Simulation summary

| Compound | Space group | Case | Functional | Remark | Result |
|---|---|---|---|---|---|
| TiCoPdSn | F-43m | - | r2SCAN | - | electronic density of states at the Fermi level N(EF) 0.49 per eV per atom |
| Tb2O2S (terbium oxysulfide) | P-3m1, trigonal | - | r2SCAN | - | main component Vzz of the EFG tensor at O -1.54 ×10²¹ V/m²; asymmetry parameter η of the O EFG tensor 0.00; O NQCC (absolute value) 0.956 MHz; frequency of the uppermost O NQR line 0.287 MHz; main component Vzz of the EFG tensor at S 1.54 ×10²¹ V/m²; asymmetry parameter η of the S EFG tensor 0.00 |
| Zr3Ti2Mn3 | P6/mmm, hexagonal | - | PET-OMat, harmonic, on a structure that the potential relaxed and DFT didn't | - | frequency of the softest zone-centre optic mode with a machine-learning interatomic potential (negative when imaginary) 33 cm-1; ω_max(Γ) (MLIP, no LO-TO splitting) 302 cm-1; lowest cell-doubling zone-boundary phonon frequency (MLIP, imaginary modes shown as negative) 17 cm-1; most negative phonon frequency (MLIP, 0 if no imaginary modes) 0 cm-1; highest phonon frequency from a machine-learned interatomic potential 315 cm-1; average vibrational frequency calculated with a machine-learned force field 176 cm-1 |
| PdGa2I6Br2 | C2/m, monoclinic | - | r2SCAN+rVV10 | - | distance to the convex hull 3 meV atom⁻¹; energy of cohesion 2.57 eV per atom; volumetric mass density 4.80 g/cm3; formation energy with SOC -0.545 eV per atom |
| (0 1 0) W4Ni3 surface | Cm, monoclinic | 5.3 Å film | SOGGA | doubtful: it includes the strain energy of another functional's geometry | surface energy per unit area 2.96 J/m^2 |
| FeGaAlSe4 | I-4, tetragonal | - | r2SCAN | - | cell volume per atom 24.3 Å3/atom |
| Ca2Mg5Ag4 | Fmmm, orthorhombic | - | r2SCAN | - | ρ × λ (worst axis) 17.5 ×10⁻¹⁶ Ω m² |
| Ti6NbBi | Amm2, orthorhombic | neutral Ti vacancy (V_Ti) (site 3 of 4), 32-atom cell | r2SCAN | doubtful: the result may have an error that comes from the set-up or the analysis | average outward breathing displacement of the defect's nearest neighbours -0.062 Å |